Simulation summary

## BaNiSn (C2/m, monoclinic)
HSE06 results
calculated band gap: 0.00 eV